First-principles data

1. GaZnRh4Fe2 (P4/mmm): DFT (r2SCAN) modulus of rigidity 107 GPa, Young's modulus 275 GPa, Poisson's ratio 0.29, density 10.3 g cm⁻³, modulus of hydrostatic compression 217 GPa, universal anisotropy factor A_U 0.21
2. AgInAs2 (P2/m): PET-OMat-S (machine-learned potential) incompressibility 38 GPa
3. amorphous Ge27Se50S23: r²SCAN+rVV10 (remark: a learned potential made the glass) density 3.655 g cm⁻³, Young's modulus 12.807 GPa, mean coordination 2.540, mean bond distance 2.323 Å, ΔE_f -0.184 eV/atom
4. HfSc2C2 (R-3m): DFT (r2SCAN) real part ε_1 of the complex permittivity for 633 nm light 5.8, Im(ε) at 633 nm 7.6
5. AgCuCdSiS4 (I-4), electrons: HSE06 + SOC thermoelectric power at 600 K and a carrier density of 1e+18 cm⁻³ -395 μV K⁻¹, thermoelectric power at 600 K and a carrier density of 1e+19 cm⁻³ -206 μV K⁻¹, thermoelectric power at 600 K and a carrier density of 1e+20 cm⁻³ -68 μV K⁻¹
6. rhombohedral CuAlO2 (01-12)/high-temperature BaGeO3 (001) heterojunction: r²SCAN+rVV10 with HSE06 band edges band offset VBM(CuAlO2) − VBM(BaGeO3) 2.58 eV, band offset CBM(CuAlO2) − CBM(BaGeO3) 0.57 eV
7. U2Cu2NaS6 (P-1): DFT (r2SCAN) net magnetization 0.14 T
8. ZnAuPdLa (R3m): DFT (r2SCAN) unscreened plasma frequency 4.89 eV, √⟨v_F²⟩ 6.35 ×10⁵ m/s, interconnect figure of merit ρλ 14.1 ×10⁻¹⁶ Ω m², plasma frequency along the direction where it is lowest 3.64 eV, largest principal plasma frequency 5.41 eV, resistivity–mean free path product along the best axis 12.0 ×10⁻¹⁶ Ω m²
9. ScSH (P-6m2), (11-20) surface, 5.2 Å film: DFT-PBEsol calculated minimum direct band gap 0.870 eV
10. Zr25Hf12.3O38.9N23.8 glass: r²SCAN+rVV10 (remark: a learned potential made the glass) density 6.934 g cm⁻³, Young's modulus 146.859 GPa, mean coordination of the cations 6.027, mean bond distance 2.145 Å, ΔE_f -2.864 eV/atom
11. In2CoLa6N (P-1): DFT (r2SCAN) DOS at E_F 0.53 per eV per atom
12. VSnSrF6 (P-31c): hybrid DFT (HSE06) maximum absolute local magnetic moment on V (atomic-sphere integration) 2.29 μ_B
13. ScNi/AlAs (001): r²SCAN with HSE06 band edges (remark: this method failed its lab check) φ_Bn 0.41 eV, φ_Bp 1.58 eV
14. RuAg2Sr2O6 (C2/m): DFT (r2SCAN) density 4.95 g cm⁻³
15. PdPt3 (I4/mmm), +3% biaxial strain in the (001) plane: r²SCAN+SOC (remark: doubtful) E_strained − E_unstrained 13.79 meV atom⁻¹
16. lithium niobite (LiNbO2) (R3m), point defect V_Li: r²SCAN with HSE06 band edges acceptor ionization energy (0/-) 0.05 eV, (0/-) CTL below the CBM 2.40 eV
17. V3Ag2SeS6 (Amm2): DFT (r2SCAN) density 5.01 g cm⁻³
18. UCdBa2S6 (C2/m): r²SCAN+rVV10 hole eff. mass (b direction) 0.78 m_0, effective mass of holes at 4° to the c-axis 1.4 m_0, effective mass of holes at 4° to the bc-plane normal 13 m_0
19. tetragonal Rb2CaH4 (001)/rhombohedral CuFeO2 (01-12): r²SCAN+rVV10 interface separation energy 0.59 J/m2, minimum atom–atom distance between film and substrate 1.84 Å, interface dipole -2.79 eV
20. Cr3MgY4O12 (P-1): r²SCAN+U Curie transition temperature 47 K, magnetic transition temperature from mean-field theory (MFT) 75 K, Weiss temperature -58 K, magnon energy bandwidth 16 meV, magnon stiffness constant D 130 meV Å², exchange stiffness A 0.48 pJ/m
21. AlCa2O3Cl (P4/nmm): r²SCAN+rVV10 effective mass of electrons in the (001) plane 0.58 m_0, electron effective mass along the c axis 3.3 m_0
22. GaCa2SbSe5 (Cmc2_1): r²SCAN+rVV10 elastic modulus c44 20.5 GPa, elastic modulus c55 38.5 GPa, elastic modulus c66 23.5 GPa
23. Cs2Li2TiTe4 (C222): r²SCAN+rVV10 E_form -1.2 eV/atom
24. HfTe (P-6m2): DFT (r2SCAN) elastic modulus c11 148 GPa, elastic modulus c12 69.5 GPa, elastic modulus c13 88.0 GPa, elastic modulus c33 205 GPa, elastic modulus c44 108 GPa